{"formula": "Sc2Ni21B6", "sg": "Fm-3m", "xc": "DFT-r2SCAN", "mean-field transition temperature T_MF [K]": 38, "Curie-Weiss temperature θ_CW [K]": 38}
{"formula": "TaCo3", "sg": "R-3m", "xc": "DFT-r2SCAN", "mean-field transition temperature T_MF [K]": 312, "Curie-Weiss temperature θ_CW [K]": 311}